First-principles data

1. Ag2SeO4 (space group Fddd): HSE06 total spin moment 0.00 μB per formula unit